First-principles data

1. BiY4Te3 in I4/mmm, neutral Y monovacancy (next to 1 Bi and 5 Te), 40 atoms per supercell, pure elements as reference: SevenNet-0 (machine-learned potential) E_f 0.23 eV
2. Ga3FrCl8 in C2/m: r²SCAN+rVV10 shifted to the HSE06 gap photon energy at which the direct absorption coefficient reaches 1 μm⁻¹ 5.17 eV, calculated absorption threshold measured from the band-gap energy 0.11 eV, photon energy at which the direct absorption coefficient reaches 10 μm⁻¹ 5.19 eV, direct absorption coefficient at 589 nm 0.00 per μm, ideal solar cell efficiency for a 0.5 μm thick absorber with direct absorption only 0.0 %
3. Pd6Ge2P in P-62m: r2SCAN main component Vzz of the EFG tensor at Ge 7.05 ×10²¹ V/m², asymmetry parameter η of the Ge EFG tensor 0.00, Ge quadrupolar coupling constant CQ (absolute value) 33.4 MHz, highest pure quadrupole resonance frequency of germanium 5.57 MHz, main component Vzz of the EFG tensor at P -1.21 ×10²¹ V/m², asymmetry parameter η of the P EFG tensor 0.00
4. CuBe5 in F-43m, constrained to the Be5Pd lattice: OFR2 electronic density of states near the Fermi level (within about 0.2 eV) 0.163 states/eV per atom
5. amorphous Sb5S73Te22: r²SCAN with HSE06's shift (remark: a learned potential made the glass) refractive index at a wavelength of 1550 nm 2.907
6. NaTlUBr6 in P-31c: r²SCAN+U magnetic moment 0.22 μ_B/atom
7. HfTi2V in P4/mmm: r2SCAN nearest-neighbour Ti–V distance 2.75 Å, nearest-neighbour Hf–Ti distance 2.99 Å
8. KNbS2 in P63/mmc, holes: HSE06+SOC Seebeck coefficient at 600 K and a carrier concentration of 1e+18 cm⁻³ 509 uV/K, Seebeck coefficient at 600 K and a carrier concentration of 1e+19 cm⁻³ 314 uV/K, Seebeck coefficient at 600 K and a carrier concentration of 1e+20 cm⁻³ 149 uV/K, Seebeck coefficient at 600 K and a carrier concentration of 1e+21 cm⁻³ 79 uV/K
9. PdLa6Te5 in C2/m: r²SCAN+rVV10 heat of formation -1.65 eV per atom
10. In3SbS6 in P21/m: r²SCAN+rVV10 heat of formation -0.63 eV per atom
11. Cr2AlScO6 in R3: r²SCAN+U rms vibrational amplitude of oxygen in the c direction at 298 K 0.066 Å, root-mean-square displacement of oxygen perpendicular to the c axis at 298 K 0.062 Å
12. In2ZnSe2S2 in P1: r²SCAN+rVV10 bulk modulus B0 40 GPa